Ru5MoTi6 (Immm) | r2SCAN | g(EF) 0.42 per eV per atom
In2Y6C (Fm-3m) | r2SCAN | g(EF) 0.55 per eV per atom
PdI2Br (Pmmn) | r2SCAN+rVV10 | g(EF) 0.74 per eV per atom
InTiSc2 (Cmcm) | r2SCAN | g(EF) 0.55 per eV per atom
Os8Y3B6 (Fmmm) | r2SCAN | g(EF) 0.63 per eV per atom
Ag2(O2)F3 (P-1) | r2SCAN | g(EF) 0.071 per eV per atom
ZnY8P3Te4 (R-3m) | r2SCAN+rVV10 | g(EF) 0.26 per eV per atom
RhNbTaTi (P4mm) | r2SCAN | g(EF) 0.60 per eV per atom
InY4N2S (P-6m2) | r2SCAN | g(EF) 0.41 per eV per atom
ZnCuIrLa (R3m) | r2SCAN | g(EF) 0.53 per eV per atom
In2MgCa (P4/mmm) | r2SCAN | g(EF) 0.31 per eV per atom
D022-ScAl3 (I4/mmm) | r2SCAN | g(EF) 0.47 per eV per atom